D03 Fe3Ge / PBE / conventional cell volume (16 atoms): 187.0 Å³